Simulation summary

Mn3VSb2P6O24 (space group R3) by r²SCAN+U -> in-plane (ab) electron effective mass 15 m_0, electron m* (∥ c) 13 m_0
Al2Nb3C (space group P4_132), (111) surface plane by r2SCAN meta-GGA -> surface energy 2.5 J m-2
As2SO6 (space group P21212), (001) surface, ending in 2 O over As2S by r²SCAN+rVV10 -> shift of the outer O atoms toward the vacuum, relative to the slab midplane -0.06 Å
Dy2Te5O13 (space group P-1) by r²SCAN+rVV10 -> formation energy -1.9 eV atom⁻¹
rubidium perchlorate (space group P6_222) by HSE06 hybrid DFT -> calculated band gap E_g 7.4 eV
PtPdNi4 (space group F-43m) by r2SCAN meta-GGA -> net magnetization 0.53 T, Fermi-level spin polarization -83 %
Ti2CSb (space group R-3m), neutral Ti vacancy, 28-atom cell by r²SCAN+rVV10 -> density of states within about 0.4 eV of the Fermi energy 0.660 states/eV per atom
ZnZr6N (space group P-1) by r2SCAN meta-GGA -> Re(ε) at 633 nm 0.75, ε_2 at 633 nm 24